Simulation summary

At the PBEsol level, Al2Ni3PdTi2 (P3m1) shows a unit-cell volume of 108.6 Å³ and a number of formula units Z of 1.